| crystal | space group | case | method | remark | result |
|---|---|---|---|---|---|
| rutile MgF2 | P42/mnm | holes | PBEsol on HSE06 bands | At their thermal speed the carriers would travel less than 0.5 nm between collisions, so transport in bands, which the calculation assumes, doesn't hold | drift mobility at 300 K (a) 3.5 cm²/(V s); drift mobility at 300 K (c) 3.6 cm²/(V s) |
| chalcopyrite AgInS2 | - | negative charge carriers (e⁻) | PBEsol on HSE06 bands | - | drift mobility at 300 K 670 cm²/(V s); weighted mobility at 300 K 45 cm²/(V s); diffusion coefficient at 300 K 17 cm²/s; momentum relaxation time at 300 K 67 fs; acoustic branches share of resistance to nearest 5 percent 5; conductivity mass at 300 K 0.18 m_e |